DFT results

Formula & Symmetry & Theory & Electron occupation of the 2p subshell per nitrogen atom & DOS-weighted average of E − E_VBM over occupied N 2p states [eV] \\
\hline
C₁₀H₁₅N₃O₄ & Pc, no. 7 & r2SCAN+rVV10 & 3.1 & -7.06 \\